DFT results

| Formula | Space group | Functional | Remark | Result |
|---|---|---|---|---|
| GaRu2Cr | Fm-3m | PBEsol | - | unit-cell volume (Z = 4) 207.4 Å³ |
| Y3InZn2 | P4/mmm | r²SCAN | - | volume of the conventional unit cell (6 atoms) 143.4 Å³; volume per atom 23.90 Å³ |
| NiRb2As2 | Cmcm | r²SCANh | - | unit cell volume (Z = 4) 579.2 Å³; volume per atom 28.96 Å³ |
| manganese thiochromite | P-1 | SevenNet-0 (machine-learned potential) | doubtful | unit cell volume 124.7 Å³; number of formula units Z 1 |
| PbTm3C | Pm-3m | r²SCAN | - | unit-cell volume 110.9 Å³; number of atoms in the cell 5; volume per atom 22.17 Å³ |
| Sc5Si2Sb | I4/mcm | r²SCAN | - | unit cell volume (32 atoms) 664.3 Å³; volume per atom 20.76 Å³ |
| Bi3PbIn4 | I4/mcm | r²SCAN+rVV10 | - | unit cell volume 930.6 Å³; number of atoms in the cell 32 |
| zircon-type ScPO4 | I41/amd | LDA | - | unit cell volume (24 atoms) 243.2 Å³ |
| zinc-blende GaAs | F-43m | PET-OMAD-S (machine-learned potential) | - | cell volume 181.7 Å³; number of atoms in the cell 8; volume per atom 22.71 Å³ |
| BeCu2GeTe4 | I-4 | r²SCAN | - | unit cell volume 410.2 Å³; number of atoms in the cell 16; volume per atom 25.64 Å³ |
| orthorhombic heptachromium tricarbide | - | PBE+D3 | - | unit cell volume (Z = 4) 366.0 Å³ |
| Ni2La5Te2 | Cmcm | PBE | - | volume of the conventional unit cell (Z = 4) 1037 Å³; volume per atom 28.80 Å³ |
| Pt3Si | Cmcm | r²SCAN | - | unit cell volume (Z = 4) 246.7 Å³ |
| TaMoB4 | P-6m2 | PBEsol | - | unit cell volume (12 atoms) 111.9 Å³; volume per atom 9.327 Å³ |
| NbLaPO | P4/nmm | SevenNet-l3i5 (machine-learned potential) | - | unit cell volume 153.6 Å³; number of formula units Z 2 |
| ZrHfSc6Mg4 | I4/mmm | HSE06 | - | unit cell volume (24 atoms) 567.7 Å³ |
| CrVO4-type InPO4 | Cmcm | PBEsol+D3 | doubtful: it relaxed to a cell whose proportions differ from the given one's by over 8% | cell volume V 267.5 Å³; number of atoms in the cell 24; volume per atom 11.15 Å³ |
| Sc2Zr3Zn2 | R3m | r²SCAN | - | unit cell volume (hexagonal axes, 21 atoms) 434.7 Å³ |
| Hf11Rb4Te24 | P-31m | r²SCAN+rVV10 | - | cell volume 1526 Å³; number of atoms in the cell 39; volume per atom 39.13 Å³ |
| TaVAl6 | Cmmm | PBEsol | - | conventional cell volume 722.3 Å³; number of formula units Z 6 |
| ZnCd23Mg8Se32 | P-42m | HSEsol | - | unit-cell volume (64 atoms) 1745 Å³ |
| CaMnPBr | P4/mmm | MACE-MPA-0 (machine-learned potential) | not the ground state | unit cell volume (Z = 1) 93.68 Å³; volume per atom 23.42 Å³ |
| NaFeB2O6 | C2/c | r²SCAN | - | unit cell volume (40 atoms) 331.6 Å³; volume per atom 8.290 Å³ |
| TiV2MoN4 | P3m1 | PBEsol | - | unit cell volume 72.11 Å³; number of atoms in the cell 8 |
| Ir2MnTa | I4/mmm | r²SCAN | - | volume of the conventional unit cell (8 atoms) 120.5 Å³ |
| VSc2N3 | P-3m1 | PBE | - | volume of the unit cell 62.17 Å³; number of atoms in the cell 6 |
| Nb5TiC3 | P31m | r²SCAN+SOC | - | unit cell volume (Z = 1) 125.3 Å³ |
| AcLuS3 | Cmcm | r²SCAN+rVV10 | - | unit cell volume (Z = 4) 489.4 Å³ |
| VNbO4 | I-4m2 | PBEsol | - | unit-cell volume 143.4 Å³; number of atoms in the cell 12; volume per atom 11.95 Å³ |
| ZnIn6SnN8 | P3m1 | PBE | - | conventional cell volume (16 atoms) 247.2 Å³ |
| Ru2AgCo | P6/mmm | PBE | - | cell volume V 203.4 Å³; number of formula units Z 3; volume per atom 16.95 Å³ |
| potassium tetrafluoroscandate | I-4m2 | PET-MAD-S 1.6 (machine-learned potential) | - | unit cell volume (12 atoms) 193.7 Å³ |